LaY7O12 (C2/c), (011)-oriented surface by band alignment in G0W0 (on r2SCAN's bands) => surface ionisation potential of the most stable crystal face from one-shot GW 7.23 eV, G0W0 electron affinity of the most stable surface 1.17 eV